| Compound | Symmetry | Functional | Remark | Result |
|---|---|---|---|---|
| Ba4HgZnP4 | Cm | r2SCAN+rVV10 | - | total spin moment per formula unit 0.00 μB |
| K8Co3O8 | C2/m | r2SCAN+U | - | net moment per formula unit 11.00 μB |
| Y6CrGe | P21/m | r²SCAN | - | net magnetic moment 0.00 μB per formula unit |
| Rb2CaMnF6 | P4/mmm | r²SCAN | - | net moment per formula unit 0.00 μB |
| DyMn2O6 | P-31m | r²SCAN | 4f moments left out | total magnetic moment 5.00 μB/formula unit |
| HfSnS4 | P2/c | HSE06+D3 | - | magnetic moment 0.00 μB per formula unit |
| BaHg2BeS4 | I222 | r2SCAN+rVV10 | - | total spin moment 0.00 μB per formula unit |
| Na2FeZnAs2 | P-4m2 | GGA-PBEsol | not the ground state | total magnetic moment per formula unit 3.01 μB |
| Tl4MgTe7 | P-421m | r2SCAN+rVV10 | - | total spin moment 0.00 μB per formula unit |
| Li2CoO3 | Fddd | r2SCAN+U | - | net moment per formula unit 0.00 μB |
| MgFeGaO4 | Imma | r2SCAN+U | - | magnetic moment 0.00 μB per formula unit |
| Mg2Nb3F15 | P2/m | r²SCAN | the magnetic order is undecided | total magnetic moment per formula unit 4.0 μB |
| KCrAlH6 | P-6m2 | r²SCAN | - | net magnetic moment 0.00 μB/formula unit |
| Fe3C | P6322 | r²SCAN | - | net moment per formula unit 6.98 μB |
| Ga2GeSi2Te3 | R3m | rev-vdW-DF2 | - | net magnetic moment 0.00 μB per formula unit |
| CeIr2Ge2 | P4/nmm | EV93 | - | total magnetic moment per formula unit 0.65 μB |